Simulation summary

We ran PET-OMat-S (machine-learned potential) on Rh4PAs [R-3m] and found that its conventional cell volume (hexagonal axes) is 269.4 Å³, its number of atoms in the cell is 18 and its volume per atom is 14.97 Å³. When CsThS2F [P21/m] is calculated with GGA-PBEsol, the conventional cell volume is 307.0 Å³ and the number of formula units Z is 2.